{"formula": "CaCu5-type YCu₅", "sg": "No. 191", "xc": "PET-OMat-S (machine-learned potential)", "conventional cell volume [Å³]": 89.32, "number of atoms in the cell": 6}
{"formula": "CaAlGe3", "sg": "P-3m1", "xc": "r2SCAN", "conventional cell volume (Z = 16) [Å³]": 1809}
{"formula": "FeRu3Al12", "sg": "Amm2", "xc": "HSE06", "conventional cell volume (Z = 2) [Å³]": 531.3}
{"formula": "Nb₃TeSe₅", "sg": "No. 8", "xc": "r2SCAN+D3(BJ)", "conventional cell volume (18 atoms) [Å³]": 408.6}
{"formula": "spinel CdCr2S4", "sg": "Fd-3m", "xc": "r2SCAN+rVV10", "conventional cell volume [Å³]": 1075, "number of atoms in the cell": 56}
{"formula": "YMg₂Zn₉", "sg": "No. 166", "xc": "r2SCAN", "conventional cell volume (hexagonal axes) [Å³]": 585.7, "number of atoms in the cell": 36}
{"formula": "KTaAs₂", "sg": "No. 166", "xc": "r2SCAN", "conventional cell volume (hexagonal axes, 12 atoms) [Å³]": 283.3, "volume per atom [Å³]": 23.61}
{"formula": "Ni₂CuSi₄", "sg": "No. 166", "xc": "r2SCAN", "conventional cell volume (hexagonal axes) [Å³]": 276.4, "number of formula units Z": 3}